DFT results

Task: estimate the r2SCAN+rVV10 result for Fm-3m Al(111) on P63/mmc SrCuAs(11-20), fit 4.
Answer: smallest cross-interface atomic separation 2.50 Å and interface dipole potential 0.900 eV

Task: estimate the r2SCAN+rVV10 result for Pt(111) (Fm$\bar{3}$m) deposited on GeTe(111) (Fm$\bar{3}$m).
Answer: smallest cross-interface atomic separation 2.40 Å and interface dipole potential 1.36 eV

Task: estimate the r2SCAN+rVV10 result for Ta$_{5}$B$_{6}$(010) (Cmmm) deposited on CdZnTe$_{2}$(001) (P$\bar{4}$m2) [zincblende (100)].
Answer: smallest cross-interface atomic separation 2.06 Å

Q: What does r2SCAN+rVV10 give for ZrW$_{2}$(111) (Fd$\bar{3}$m) deposited on Ge$_{2}$Sb$_{2}$Te$_{5}$(0001) (P$\bar{3}$m1)?
A: The smallest cross-interface atomic separation is 2.70 Å and the interface dipole potential is 0.50 eV.

Q: What does r2SCAN+rVV10 give for NbAs(001) (I4$_{1}$md) deposited on Fe$_{3}$Si(100) (Fm$\bar{3}$m)?
A: The smallest cross-interface atomic separation is 2.31 Å.

Task: estimate the r2SCAN+rVV10 result for P42/mnm MnO2(110) on F-43m InP(100), fit 2.
Answer: smallest cross-interface atomic separation 2.14 Å and interface dipole potential 1.37 eV

Task: estimate the r2SCAN+rVV10 result for ZrB$_{12}$(100) (Fm$\bar{3}$m) deposited on TaP(001) (I4$_{1}$md).
Answer: smallest cross-interface atomic separation 2.16 Å and contact potential difference (CPD) 0.354 eV

Task: estimate the r2SCAN+rVV10 result for Tl(0001) (P6$_{3}$/mmc) deposited on Pt$_{2}$Si$_{3}$(0001) (P6$_{3}$/mmc).
Answer: smallest cross-interface atomic separation 2.79 Å and contact potential difference (CPD) -0.70 eV

Task: estimate the r2SCAN+rVV10 result for TaSb$_{2}$(001) (C2/m) deposited on ZnO(11$\bar{2}$0) (P6$_{3}$mc).
Answer: smallest cross-interface atomic separation 1.98 Å and interface dipole potential -0.851 eV

Task: estimate the r2SCAN+rVV10 result for Im-3m Nb(110) on P-4m2 Ga2AsP(100) [zincblende (110)].
Answer: smallest cross-interface atomic separation 2.52 Å and interface dipole potential 0.310 eV

Q: What does r2SCAN+rVV10 give for Ba$_{2}$In$_{2}$O$_{5}$(100) (Ima2) deposited on InGaSb$_{2}$(112) (P$\bar{4}$m2) [zincblende (110)]?
A: The smallest cross-interface atomic separation is 1.82 Å.

Task: estimate the r2SCAN+rVV10 result for NiGe(101) (Pnma) deposited on CdSe(11$\bar{2}$0) (P6$_{3}$mc).
Answer: smallest cross-interface atomic separation 2.36 Å and interface dipole potential -0.18 eV